Simulation summary

Ga$_2$AlAsSb$_2$ (space group P3m1, #156), +1.5% strain applied along the [0001] axis / PBEsol / density of states within about 0.2 eV of the Fermi level: 0.035 states/eV per atom / energy relative to the unstrained cell: 1.896 meV/atom / uniaxial stress, positive in tension: 1.514 GPa
Eu$_3$Ga$_2$P$_4$ (space group C2/c, #15) / r2SCAN / field gradient Vzz (Ga): 1.25 ×10²¹ V/m² / field gradient's asymmetry (Ga): 0.87 / quadrupole coupling size (Ga): 5.16 MHz / highest NQR line (Ga): 2.89 MHz
Tl$_2$PaPuS$_4$ (space group P2/m, #10) / r2SCAN+rVV10 / volume: 27 Å³ per atom
Sc$_6$Bi$_2$SbTe$_3$ (space group C2/m, #12), -4.5% biaxial strain in (001), no Poisson relaxation / r2SCAN+SOC / density of states within about 0.4 eV of the Fermi level: 0.493 states/eV per atom / energy relative to the unstrained cell: 53.01 meV/atom / mean in-plane stress, positive in tension: -7.981 GPa
Gd$_5$Pb$_3$ (space group P6$_3$/mcm, #193) / r2SCAN / mean on site force constant (Gd): 75 N/m / mean on site force constant (Pb): 88 N/m
Sc$_6$SnAs$_2$Se$_3$ (space group C2/m, #12) / r2SCAN / absorption of a small sphere in water (400 to 700 nm): 16 μm²/μm³ / absorption of a small sphere in water (700 to 1350 nm): 9.7 μm²/μm³
Zr4Ga3Ge (space group Pmm2) / r2SCAN / states at the Fermi level per eV per atom of its element (Zr 4d): 0.82 / states at the Fermi level per eV per atom of its element (Ga 4s): 0.005 / states at the Fermi level per eV per atom of its element (Ga 4p): 0.12 / states at the Fermi level per eV per atom of its element (Ge 4s): 0.004 / states at the Fermi level per eV per atom of its element (Ge 4p): 0.058
CdBeTe$_2$ (space group P$\bar{4}$m2, #115) / r2SCAN+rVV10 / field gradient Vzz (Te): -8.35 ×10²¹ V/m² / field gradient's asymmetry (Te): 0.04
LiMn$_3$Se$_2$S$_4$ (space group P$\bar{3}$m1, #164) / r2SCAN+rVV10 / reflectance (450 nm): 36 % / reflectance (550 nm): 40 % / reflectance (633 nm): 40 % / reflectance (650 nm): 40 %
CsSrTiF$_6$ (space group Imma, #74) / r2SCAN+U / nearest neighbours (Ti–F): 1.95 Å / nearest neighbours (Sr–F): 2.36 Å / nearest neighbours (Cs–F): 2.99 Å
Ra$_2$GdSbO$_6$ (space group Fm$\bar{3}$m, #225) / HSE06 / theoretical band gap: 5.2 eV
Y2MgPd4Ga3 (space group P-4m2) / r2SCAN / colour CIELAB (L*): 81 / colour CIELAB (a*): 2 / colour CIELAB (b*): 21 / colour CIELAB (C*): 21
La$_5$AgS$_8$ (space group I$\bar{4}$, #82) / PBEsol (remark: without LO-TO splitting) / highest zone-center phonon: 284 cm⁻¹
C22H24N6O12Zn2 (space group P-1) / r2SCAN+rVV10 / mean Bader charge (N): -1.00 e / mean Bader charge (H): 0.29 e / mean Bader charge (Zn): 1.40 e / mean Bader charge (C): 0.52 e / mean Bader charge (O): -1.26 e
Fe (space group Cmcm) / r2SCAN + SOC / spin magnetisation: 2.69 T; vs observed: Fe (cubic): saturation magnetisation = 2.15 T (298 K)
ordered Mg$_{0.25}$Zn$_{0.75}$S (space group P$\bar{4}$3m, #215), zinc-on-sulfur antisite defect / HSE06 / transition level above valence band (+4/+2): 0.36 eV / transition level below conduction band (+4/+2): 3.21 eV / transition level above valence band (+2/+1): 2.03 eV / transition level below conduction band (+2/+1): 1.54 eV / transition level above valence band (+1/0): 2.09 eV / transition level below conduction band (+1/0): 1.48 eV